La₂Ag₄Zn₃ [Fmmm] was studied in r2SCAN, where its average partial charge on lanthanum by Bader partitioning equals 1.41 e, its average partial charge on silver by Bader partitioning equals -0.52 e and its average partial charge on zinc by Bader partitioning equals -0.25 e.

ThAg₂ [P6/mmm] was studied in r2SCAN, where its NN Ag–Ag separation equals 2.81 angstrom and its shortest Th–Ag bond length equals 3.27 angstrom.

Within HSE06, C₈H₂O₃Br₂ [P-1] is found to have a computed minimum direct energy gap of 3.42 eV and a computed band gap with SOC of 3.35 eV.

LiBC₂O₄F₂ [Cmcm] was studied in GW (G0W0@r²SCAN), where its computed minimum direct energy gap equals 8.57 eV, its QP weight at the VBM equals 0.82 and its QP renormalization factor Z_CBM equals 0.84.